Computed values

Cs2KSmCl6 in Fm-3m, holes
functional: HSE06
Seebeck coefficient S at T = 300 K and doping concentration 1e+18 cm⁻³: 756 μV K⁻¹
Seebeck coefficient S at T = 300 K and doping concentration 1e+19 cm⁻³: 557 μV K⁻¹
Seebeck coefficient S at T = 300 K and doping concentration 1e+20 cm⁻³: 359 μV K⁻¹
Seebeck coefficient S at T = 300 K and doping concentration 1e+21 cm⁻³: 158 μV K⁻¹

Ba3Ga2N4 in Pnna, CB electrons
functional: HSE06 + SOC
Seebeck coefficient S at T = 300 K and doping concentration 1e+18 cm⁻³: -370 μV K⁻¹
Seebeck coefficient S at T = 300 K and doping concentration 1e+19 cm⁻³: -183 μV K⁻¹
Seebeck coefficient S at T = 300 K and doping concentration 1e+20 cm⁻³: -56 μV K⁻¹

Ag2O6TeZn2 in C2/m, CB electrons
functional: r2SCAN + SOC
Seebeck coefficient S at T = 300 K and doping concentration 1e+18 cm⁻³: -393 μV K⁻¹
Seebeck coefficient S at T = 300 K and doping concentration 1e+19 cm⁻³: -203 μV K⁻¹
Seebeck coefficient S at T = 300 K and doping concentration 1e+20 cm⁻³: -63 μV K⁻¹

CuGaS4Zn2 in I-42m, CB electrons
functional: r2SCAN + SOC
Seebeck coefficient S at T = 300 K and doping concentration 1e+18 cm⁻³: -284 μV K⁻¹
Seebeck coefficient S at T = 300 K and doping concentration 1e+19 cm⁻³: -114 μV K⁻¹
Seebeck coefficient S at T = 300 K and doping concentration 1e+20 cm⁻³: -31 μV K⁻¹

Cu3AuS2 in P1, holes
functional: r2SCAN + SOC
remark: The undoped crystal's own electrons and holes change the coefficient by 10 μV/K or more up to 10¹⁸ per cm³ at 600 K and up to 10¹⁹ at 900 K, and the second set's often at heavier doping and lower temperature too. Those values, of which some even have their sign reversed, hang on the gap, and on giving electrons and holes the same relaxation time. r2SCAN usually makes a gap too narrow. HSE06 gives these bands a gap of 1.12 eV
Seebeck coefficient S at T = 300 K and doping concentration 1e+18 cm⁻³: 444 μV K⁻¹
Seebeck coefficient S at T = 300 K and doping concentration 1e+19 cm⁻³: 250 μV K⁻¹
Seebeck coefficient S at T = 300 K and doping concentration 1e+20 cm⁻³: 91 μV K⁻¹
Seebeck coefficient S at T = 300 K and doping concentration 1e+21 cm⁻³: 43 μV K⁻¹

Sb2Ti in I4/mcm, holes
functional: HSE06 + SOC
Seebeck coefficient S at T = 300 K and doping concentration 1e+18 cm⁻³: -18 μV K⁻¹
Seebeck coefficient S at T = 300 K and doping concentration 1e+19 cm⁻³: -18 μV K⁻¹
Seebeck coefficient S at T = 300 K and doping concentration 1e+20 cm⁻³: -18 μV K⁻¹
Seebeck coefficient S at T = 300 K and doping concentration 1e+21 cm⁻³: 14 μV K⁻¹

CuO6Y3 in P-1, holes
functional: HSE06 + SOC
Seebeck coefficient S at T = 300 K and doping concentration 1e+18 cm⁻³: 697 μV K⁻¹
Seebeck coefficient S at T = 300 K and doping concentration 1e+19 cm⁻³: 499 μV K⁻¹
Seebeck coefficient S at T = 300 K and doping concentration 1e+20 cm⁻³: 300 μV K⁻¹
Seebeck coefficient S at T = 300 K and doping concentration 1e+21 cm⁻³: 100 μV K⁻¹

Ba2ClN in R-3m, holes
functional: r2SCAN + SOC
remark: The undoped crystal's own electrons and holes change the coefficient by 10 μV/K or more up to 10¹⁸ per cm³ at 900 K, and the second set's often at heavier doping and lower temperature too. Those values hang on the gap, and on giving electrons and holes the same relaxation time. r2SCAN usually makes a gap too narrow. HSE06 gives these bands a gap of 1.88 eV
Seebeck coefficient S at T = 300 K and doping concentration 1e+18 cm⁻³: 700 μV K⁻¹
Seebeck coefficient S at T = 300 K and doping concentration 1e+19 cm⁻³: 501 μV K⁻¹
Seebeck coefficient S at T = 300 K and doping concentration 1e+20 cm⁻³: 306 μV K⁻¹
Seebeck coefficient S at T = 300 K and doping concentration 1e+21 cm⁻³: 129 μV K⁻¹

Li3SmBi2 in P-3m1, holes
functional: HSE06
Seebeck coefficient S at T = 300 K and doping concentration 1e+18 cm⁻³: 4 μV K⁻¹
Seebeck coefficient S at T = 300 K and doping concentration 1e+19 cm⁻³: 52 μV K⁻¹
Seebeck coefficient S at T = 300 K and doping concentration 1e+20 cm⁻³: 42 μV K⁻¹

chalcopyrite AgGaSe2 in I-42d, electrons
functional: r2SCAN + SOC
Seebeck coefficient S at T = 300 K and doping concentration 1e+18 cm⁻³: -207 μV K⁻¹
Seebeck coefficient S at T = 300 K and doping concentration 1e+19 cm⁻³: -69 μV K⁻¹

AsGaO6Zn2 in C2/c, CB electrons
functional: r2SCAN + SOC
Seebeck coefficient S at T = 300 K and doping concentration 1e+18 cm⁻³: -324 μV K⁻¹
Seebeck coefficient S at T = 300 K and doping concentration 1e+19 cm⁻³: -144 μV K⁻¹
Seebeck coefficient S at T = 300 K and doping concentration 1e+20 cm⁻³: -39 μV K⁻¹

Ca2F6Pd in Cmce, holes
functional: r2SCAN + SOC
remark: The undoped crystal's own electrons and holes change the coefficient by 10 μV/K or more up to 10¹⁸ per cm³ at 900 K, and the second set's often at heavier doping and lower temperature too. Those values hang on the gap, and on giving electrons and holes the same relaxation time. r2SCAN usually makes a gap too narrow. HSE06 gives these bands a gap of 3.76 eV; The holes are so heavy that they may hop rather than move in bands, which the calculation assumes
Seebeck coefficient S at T = 300 K and doping concentration 1e+18 cm⁻³: 822 μV K⁻¹
Seebeck coefficient S at T = 300 K and doping concentration 1e+19 cm⁻³: 624 μV K⁻¹
Seebeck coefficient S at T = 300 K and doping concentration 1e+20 cm⁻³: 425 μV K⁻¹
Seebeck coefficient S at T = 300 K and doping concentration 1e+21 cm⁻³: 222 μV K⁻¹

BiLaO4 in P2_1/c, CB electrons
functional: r2SCAN + SOC
Seebeck coefficient S at T = 300 K and doping concentration 1e+18 cm⁻³: -427 μV K⁻¹
Seebeck coefficient S at T = 300 K and doping concentration 1e+19 cm⁻³: -236 μV K⁻¹
Seebeck coefficient S at T = 300 K and doping concentration 1e+20 cm⁻³: -85 μV K⁻¹
Seebeck coefficient S at T = 300 K and doping concentration 1e+21 cm⁻³: -33 μV K⁻¹

F6GeK2 in P-3m1, CB electrons
functional: HSE06 + SOC
Seebeck coefficient S at T = 300 K and doping concentration 1e+18 cm⁻³: -432 μV K⁻¹
Seebeck coefficient S at T = 300 K and doping concentration 1e+19 cm⁻³: -239 μV K⁻¹
Seebeck coefficient S at T = 300 K and doping concentration 1e+20 cm⁻³: -83 μV K⁻¹

AgAsBa in P6_3/mmc, CB electrons
functional: r2SCAN + SOC
remark: The undoped crystal's own electrons and holes change the coefficient by 10 μV/K or more up to 10¹⁸ per cm³ at 600 K and up to 10¹⁹ at 900 K, and the second set's often at heavier doping and lower temperature too. Those values, of which some even have their sign reversed, hang on the gap, and on giving electrons and holes the same relaxation time. r2SCAN usually makes a gap too narrow. HSE06 gives these bands a gap of 0.65 eV
Seebeck coefficient S at T = 300 K and doping concentration 1e+18 cm⁻³: -336 μV K⁻¹
Seebeck coefficient S at T = 300 K and doping concentration 1e+19 cm⁻³: -227 μV K⁻¹
Seebeck coefficient S at T = 300 K and doping concentration 1e+20 cm⁻³: -143 μV K⁻¹
Seebeck coefficient S at T = 300 K and doping concentration 1e+21 cm⁻³: -59 μV K⁻¹

ErAgPb in P-62m, holes
functional: HSE06
Seebeck coefficient S at T = 300 K and doping concentration 1e+18 cm⁻³: -11 μV K⁻¹
Seebeck coefficient S at T = 300 K and doping concentration 1e+19 cm⁻³: -11 μV K⁻¹
Seebeck coefficient S at T = 300 K and doping concentration 1e+20 cm⁻³: -10 μV K⁻¹
Seebeck coefficient S at T = 300 K and doping concentration 1e+21 cm⁻³: 30 μV K⁻¹

AsLi2NaO4 in Pmn2_1, CB electrons
functional: r2SCAN + SOC
Seebeck coefficient S at T = 300 K and doping concentration 1e+18 cm⁻³: -411 μV K⁻¹
Seebeck coefficient S at T = 300 K and doping concentration 1e+19 cm⁻³: -219 μV K⁻¹
Seebeck coefficient S at T = 300 K and doping concentration 1e+20 cm⁻³: -72 μV K⁻¹

ZnAl2Te4 in I-4, electrons
functional: HSE06 + SOC
Seebeck coefficient S at T = 300 K and doping concentration 1e+18 cm⁻³: -402 μV K⁻¹
Seebeck coefficient S at T = 300 K and doping concentration 1e+19 cm⁻³: -224 μV K⁻¹
Seebeck coefficient S at T = 300 K and doping concentration 1e+20 cm⁻³: -116 μV K⁻¹
Seebeck coefficient S at T = 300 K and doping concentration 1e+21 cm⁻³: -45 μV K⁻¹

TlClO4 in Pnma, holes
functional: HSE06 + SOC
Seebeck coefficient S at T = 300 K and doping concentration 1e+18 cm⁻³: 611 μV K⁻¹
Seebeck coefficient S at T = 300 K and doping concentration 1e+19 cm⁻³: 413 μV K⁻¹
Seebeck coefficient S at T = 300 K and doping concentration 1e+20 cm⁻³: 221 μV K⁻¹
Seebeck coefficient S at T = 300 K and doping concentration 1e+21 cm⁻³: 69 μV K⁻¹

Ca2LaN4Ta in Pmn2_1, holes
functional: HSE06 + SOC
Seebeck coefficient S at T = 300 K and doping concentration 1e+18 cm⁻³: 636 μV K⁻¹
Seebeck coefficient S at T = 300 K and doping concentration 1e+19 cm⁻³: 438 μV K⁻¹
Seebeck coefficient S at T = 300 K and doping concentration 1e+20 cm⁻³: 243 μV K⁻¹
Seebeck coefficient S at T = 300 K and doping concentration 1e+21 cm⁻³: 84 μV K⁻¹

In4O12Sn3 in P1, holes
functional: r2SCAN + SOC
remark: The holes are so heavy that they may hop rather than move in bands, which the calculation assumes
Seebeck coefficient S at T = 300 K and doping concentration 1e+18 cm⁻³: 768 μV K⁻¹
Seebeck coefficient S at T = 300 K and doping concentration 1e+19 cm⁻³: 570 μV K⁻¹
Seebeck coefficient S at T = 300 K and doping concentration 1e+20 cm⁻³: 372 μV K⁻¹
Seebeck coefficient S at T = 300 K and doping concentration 1e+21 cm⁻³: 175 μV K⁻¹

CdHg3S4 in I-42m, holes
functional: HSE06 + SOC
Seebeck coefficient S at T = 300 K and doping concentration 1e+18 cm⁻³: 571 μV K⁻¹
Seebeck coefficient S at T = 300 K and doping concentration 1e+19 cm⁻³: 374 μV K⁻¹
Seebeck coefficient S at T = 300 K and doping concentration 1e+20 cm⁻³: 185 μV K⁻¹
Seebeck coefficient S at T = 300 K and doping concentration 1e+21 cm⁻³: 54 μV K⁻¹

MgCd2Te3 in Cc, holes
functional: r2SCAN + SOC
Seebeck coefficient S at T = 300 K and doping concentration 1e+18 cm⁻³: 499 μV K⁻¹
Seebeck coefficient S at T = 300 K and doping concentration 1e+19 cm⁻³: 303 μV K⁻¹
Seebeck coefficient S at T = 300 K and doping concentration 1e+20 cm⁻³: 129 μV K⁻¹
Seebeck coefficient S at T = 300 K and doping concentration 1e+21 cm⁻³: 38 μV K⁻¹

cubic BaSi2, CB electrons
functional: r2SCAN + SOC
remark: The undoped crystal's own electrons and holes change the coefficient by 10 μV/K or more up to 10¹⁹ per cm³ at 300 K, up to 10²⁰ at 600 K and up to 10²¹ at 900 K, and the second set's often at heavier doping and lower temperature too. Those values, of which some even have their sign reversed, hang on the gap, and on giving electrons and holes the same relaxation time. r2SCAN usually makes a gap too narrow. HSE06 gives these bands a gap of 0.36 eV
Seebeck coefficient S at T = 300 K and doping concentration 1e+18 cm⁻³: 71 μV K⁻¹
Seebeck coefficient S at T = 300 K and doping concentration 1e+19 cm⁻³: -350 μV K⁻¹
Seebeck coefficient S at T = 300 K and doping concentration 1e+20 cm⁻³: -220 μV K⁻¹
Seebeck coefficient S at T = 300 K and doping concentration 1e+21 cm⁻³: -77 μV K⁻¹

monoclinic AlNbO4, holes
functional: r2SCAN + SOC
Seebeck coefficient S at T = 300 K and doping concentration 1e+18 cm⁻³: 736 μV K⁻¹
Seebeck coefficient S at T = 300 K and doping concentration 1e+19 cm⁻³: 538 μV K⁻¹
Seebeck coefficient S at T = 300 K and doping concentration 1e+20 cm⁻³: 342 μV K⁻¹
Seebeck coefficient S at T = 300 K and doping concentration 1e+21 cm⁻³: 158 μV K⁻¹

PbFCl-type CaHCl in P4/nmm, electrons
functional: HSE06 + SOC
Seebeck coefficient S at T = 300 K and doping concentration 1e+18 cm⁻³: -437 μV K⁻¹
Seebeck coefficient S at T = 300 K and doping concentration 1e+19 cm⁻³: -244 μV K⁻¹
Seebeck coefficient S at T = 300 K and doping concentration 1e+20 cm⁻³: -86 μV K⁻¹
Seebeck coefficient S at T = 300 K and doping concentration 1e+21 cm⁻³: -26 μV K⁻¹

CaTi2O5 in C2, electrons
functional: r2SCAN + SOC
Seebeck coefficient S at T = 300 K and doping concentration 1e+18 cm⁻³: -537 μV K⁻¹
Seebeck coefficient S at T = 300 K and doping concentration 1e+19 cm⁻³: -340 μV K⁻¹
Seebeck coefficient S at T = 300 K and doping concentration 1e+20 cm⁻³: -158 μV K⁻¹
Seebeck coefficient S at T = 300 K and doping concentration 1e+21 cm⁻³: -47 μV K⁻¹

C40 CrSi2 in P6222, electrons
functional: r2SCAN + SOC
remark: The undoped crystal's own electrons and holes change the coefficient by 10 μV/K or more up to 10¹⁹ per cm³ at 600 K and up to 10²⁰ at 900 K, and the second set's often at heavier doping and lower temperature too. Those values, of which some even have their sign reversed, hang on the gap, and on giving electrons and holes the same relaxation time. HSE06 gives these bands a gap of 1.37 eV
Seebeck coefficient S at T = 300 K and doping concentration 1e+18 cm⁻³: -584 μV K⁻¹
Seebeck coefficient S at T = 300 K and doping concentration 1e+19 cm⁻³: -387 μV K⁻¹
Seebeck coefficient S at T = 300 K and doping concentration 1e+20 cm⁻³: -200 μV K⁻¹
Seebeck coefficient S at T = 300 K and doping concentration 1e+21 cm⁻³: -68 μV K⁻¹

Ag2CdSiTe4 in I-42m, holes
functional: r2SCAN + SOC
remark: The undoped crystal's own electrons and holes change the coefficient by 10 μV/K or more up to 10¹⁸ per cm³ at 600 K and up to 10¹⁹ at 900 K, and the second set's often at heavier doping and lower temperature too. Those values, of which some even have their sign reversed, hang on the gap, and on giving electrons and holes the same relaxation time. r2SCAN usually makes a gap too narrow. HSE06 gives these bands a gap of 0.90 eV
Seebeck coefficient S at T = 300 K and doping concentration 1e+18 cm⁻³: 388 μV K⁻¹
Seebeck coefficient S at T = 300 K and doping concentration 1e+19 cm⁻³: 221 μV K⁻¹
Seebeck coefficient S at T = 300 K and doping concentration 1e+20 cm⁻³: 109 μV K⁻¹
Seebeck coefficient S at T = 300 K and doping concentration 1e+21 cm⁻³: 52 μV K⁻¹

ZrZn in Pm-3m, electrons
functional: HSE06 + SOC
Seebeck coefficient S at T = 300 K and doping concentration 1e+18 cm⁻³: 35 μV K⁻¹
Seebeck coefficient S at T = 300 K and doping concentration 1e+19 cm⁻³: 35 μV K⁻¹
Seebeck coefficient S at T = 300 K and doping concentration 1e+20 cm⁻³: 30 μV K⁻¹
Seebeck coefficient S at T = 300 K and doping concentration 1e+21 cm⁻³: -44 μV K⁻¹

S2Se2Te3Y4 in C2/m, holes
functional: HSE06 + SOC
Seebeck coefficient S at T = 300 K and doping concentration 1e+18 cm⁻³: 650 μV K⁻¹
Seebeck coefficient S at T = 300 K and doping concentration 1e+19 cm⁻³: 452 μV K⁻¹
Seebeck coefficient S at T = 300 K and doping concentration 1e+20 cm⁻³: 260 μV K⁻¹
Seebeck coefficient S at T = 300 K and doping concentration 1e+21 cm⁻³: 93 μV K⁻¹

Zr6O11 in Pmm2, electrons
functional: HSE06 + SOC
Seebeck coefficient S at T = 300 K and doping concentration 1e+18 cm⁻³: -590 μV K⁻¹
Seebeck coefficient S at T = 300 K and doping concentration 1e+19 cm⁻³: -392 μV K⁻¹
Seebeck coefficient S at T = 300 K and doping concentration 1e+20 cm⁻³: -199 μV K⁻¹
Seebeck coefficient S at T = 300 K and doping concentration 1e+21 cm⁻³: -41 μV K⁻¹